Compound  Symmetry  Theory  Remark  Total magnetic moment per formula unit [μB]
MnRu3In4Sn4  P4  r2SCAN  another spin order may be lower  2.92
Re2Mo2LaSi2  No. 65  r2SCAN  -  0.00
GeTe2  P3m1  r2SCAN+D4  -  0.00
MgPtO2(OH)2  Pm  HSE06+D3  -  0.00
VTaRuTiO8  No. 44  LDA+U  doubtful: the run may have ended in a false, metastable or unconverged electronic or spin state  0.00
FeMgF5  No. 15  r2SCAN+U  -  0.00
Ti2NbVO8  Immm  PBE+rVV10L  another spin order may be lower  2.00
SnCu4Mg  No. 216  r2SCAN  -  0.00
Ti2HfN3  No. 15  r2SCAN  -  0.00
AuGeI5  C2/c  r2SCAN+rVV10  -  0.00
Co2F7  No. 63  r2SCAN+U  the magnetic order is undecided  1.00
BeLi2Si  No. 216  PBE  -  0.00
Bi2MnTe4  No. 166  r2SCAN0  other calculations of this phase find no net moment  5.00
Al2CoZr6  No. 189  r2SCAN  the magnetic order is undecided  1.22
NbMgN2  No. 12  r2SCAN  -  0.00
Ru4TaTi2Sc  No. 123  r2SCAN  -  0.00
BiMnO3  R3c  vdW-DF-C09  -  4.00
Co4MnCaO8  No. 216  PBE+U  another spin order may be lower  5.00
MnMgLa2Sr2O8  No. 25  r2SCAN+U  -  0.00
CoLuPO  No. 129  r2SCAN+rVV10  another spin order may be lower  0.50
La5AsTe4  No. 139  r2SCAN  -  0.00
Hf9C4N6  No. 15  r2SCAN  -  0.00
Na7GdBe8AlO32As7  No. 5  r2SCAN  the magnetic order is undecided  7.00
InAg2La  No. 225  r2SCAN  -  0.00
Ni2Sr4O7  No. 12  r2SCAN  the magnetic order is undecided  2.03
K3RbBr4  No. 221  r2SCAN  -  0.00
TiFeN2  No. 166  r2SCAN  -  0.00
Be3Ti  No. 166  r2SCAN  -  0.93
Bi2GeO5  No. 36  r2SCAN+rVV10  -  0.00
Na2MgNbS2F3  P-6m2  r2SCAN  -  0.00
L12 Pd3Pu  -  LDA  not the ground state  0.00
Na3SeO3F  No. 160  r2SCAN  -  0.00